formula & space group & case & theory & remark & result & measured \\
\hline
Mo$_{12}$NiSi$_3$ & Pmmm & - & r2SCAN meta-GGA & - & density of electronic states at ε$_F$ 0.45 per eV per atom & - \\
YRhSb & Pnma & - & r2SCAN meta-GGA & - & modulus of rigidity 45.6 GPa; Young's modulus E 121 GPa; Poisson's ratio 0.33; ρ$_{calc}$ 8.19 g/cc; bulk modulus (K) 118 GPa; universal anisotropy index A^U 0.40 & - \\
FeCoAl12 & Amm2 & - & r2SCAN meta-GGA & - & Fe 3d partial density of states at the Fermi level per eV per Fe atom 0.82; Co 3d partial density of states at the Fermi level per eV per Co atom 0.55; Al 3p partial density of states at the Fermi level per eV per Al atom 0.16 & - \\
(210)-oriented rocksalt InP surface & Fm-3m & - & r2SCAN meta-GGA & - & surface energy 0.58 J/m2 & InP (F-43m): surface energy = 0.86 J/m² (single crystal, (110) face, indentation bend fracture) \\
MgCN$_2$ & R-3m & Cu replacing Mg (CuMg) & r²SCAN with HSE06 band edges & - & unpaired-electron count n$_{unp}$ at a net charge of +1 2; unpaired-electron count n$_{unp}$ at a net charge of 0 1; unpaired-electron count n$_{unp}$ at a net charge of -1 0.00; unpaired-electron count n$_{unp}$ at a net charge of -3 0.00 & - \\
(111)-oriented Cu$_2$Ti$_3$O$_8$ surface & C2/m & O termination above CuTiO$_2$ & r2SCAN meta-GGA & - & surface energy 0.72 J/m2 & - \\
Si$_{64}$Se & P-43m & - & r2SCAN meta-GGA & - & density of electronic states at ε$_F$ 0.10 per eV per atom & - \\
SrNiSnGe2 & I4mm & - & MACE-MPA-0 (machine-learned potential) & - & wavenumber of the lowest-lying optical phonon at the Brillouin zone centre (negative if imaginary) 75.04 1/cm & - \\
LaAs$_2$P & Pm & - & r²SCAN+SOC & The undoped crystal's own electrons and holes change the coefficient by 10 μV/K or more up to 10¹⁹ per cm³ at 300 K, up to 10²⁰ at 600 K and up to 10²¹ at 900 K, and the second set's often at heavier doping and lower temperature too. Those values, of which some even have their sign reversed, hang on the overlap, and on giving electrons and holes the same relaxation time. r2SCAN can close a real gap. HSE06 gives these bands no gap & undoped electrical conductivity over relaxation time along the best-conducting direction at 300 K 4.9 ×10¹⁸ per Ω m s; undoped electrical conductivity over relaxation time along the best-conducting direction at 600 K 13 ×10¹⁸ per Ω m s; undoped electrical conductivity over relaxation time along the best-conducting direction at 900 K 26 ×10¹⁸ per Ω m s; relaxation-time-normalized conductivity at 300 K (undoped, second-highest principal value) 2.8 ×10¹⁸ per Ω m s; relaxation-time-normalized conductivity at 600 K (undoped, second-highest principal value) 8.5 ×10¹⁸ per Ω m s; relaxation-time-normalized conductivity at 900 K (undoped, second-highest principal value) 15 ×10¹⁸ per Ω m s & - \\
Sr2Ir4InGe3 & P-4m2 & - & r2SCAN meta-GGA & - & modulus of rigidity 48.3 GPa; Young's modulus E 129 GPa; Poisson's ratio 0.34; ρ$_{calc}$ 10.9 g/cc; bulk modulus (K) 132 GPa; universal anisotropy index A^U 0.11 & - \\
wolframite-type MgMoO$_4$ & P2/c & Zr replacing Mg (ZrMg), 1-in-4 replacement & r2SCAN meta-GGA & - & M$_{tot}$ per cell 2 μB & - \\
CrO & Cccm & - & r²SCAN+U & - & max. atomic-sphere spin moment m$_s$ 2.87 μB; ΔE (lowest non-altermagnetic order minus lowest altermagnetic order) -226 meV per magnetic atom & - \\
BaSrSi & Pnma & - & r2SCAN meta-GGA & - & √⟨u²⟩ per Cartesian component for Ba at 298 K 0.142 Å; √⟨u²⟩ per Cartesian component for Sr at 298 K 0.123 Å; √⟨u²⟩ per Cartesian component for Si at 298 K 0.123 Å & - \\
Li$_8$SnSiO$_8$ & Amm2 & - & MACE-MPA-0 (machine-learned potential) & - & ΔE$_f$ -2.21 eV atom⁻¹ & - \\
Au$_8$In$_2$Sb & P-1 & - & r2SCAN meta-GGA & - & ΔE$_f$ -0.06 eV atom⁻¹ & - \\
Mg$_5$S$_4$Te & R3m & - & DFT-LDA & - & ΔE$_f$ -1.36 eV atom⁻¹ & - \\
spinel CdCr2O4 & Fd-3m & - & r²SCAN+U & - & net magnetic moment μ 0.86 μ_B/atom & - \\
CsGaS2-mC16 & C2/c & - & DD-r²SCANH with spin-orbit coupling & - & DD-r2SCANH minimum direct gap minus fundamental gap 0.00 eV & - \\
Ca2Ti2SnO8 & C2/m & - & r2SCAN meta-GGA & - & effective hole mass parallel to b 2.2 m_0; effective mass of holes in a direction inclined at 23° to [101] 6.5 m_0; effective mass of holes in a direction inclined at 19° to [10−1] 8.2 m_0 & - \\
Hg2Be4S3Se3 & P3m1 & - & DFT (PBEsol) & - & ΔE$_f$ -0.58 eV atom⁻¹ & - \\
MgGa$_2$Te$_2$Se$_2$ & C2 & - & HSE06 hybrid DFT & - & optical permittivity ε$_{opt}$ 6.63; optical index n 2.57; birefringence magnitude 0.043; normal-incidence reflectance below the band gap 0.194; optical polarizability 31.1 Å³ per formula unit & - \\
orthorhombic AlInN$_2$ (100) [wurtzite (11-20)]/cubic InP (110) junction & - & - & r²SCAN+rVV10 & - & interfacial work of separation 1.39 J/m2; shortest distance across the interface 1.77 Å; dipole potential step across the interface -0.876 eV & - \\
ZnAuF$_6$ & P2$_1$/c & calculated at 300 K & r2SCAN meta-GGA & - & cubic anharmonic force as a percentage of the harmonic force at classical thermal displacements 20; 100 × τ$_{4ph}$⁻¹/τ$_{total}$⁻¹ for heat-carrying modes 10; coherences' conductivity κ$_C$ as a percentage of total lattice thermal conductivity 11 & - \\
KMgAuSe2 & Cmme & - & r²SCAN+rVV10 & - & average electron effective mass 0.37 m_0 & - \\